| Compound | Symmetry | Case | Method | Seebeck coefficient α (no doping, 600 K, 1/τ ∝ DOS) [μV/K] |
|---|---|---|---|---|
| Ca₂PdH₄ | I4/mmm, no. 139 | temperature: 600, bands: hse06 | Boltzmann transport with scattering in proportion to the density of states (r²SCAN's bands fitted to HSE06's, with spin-orbit coupling) | -271 |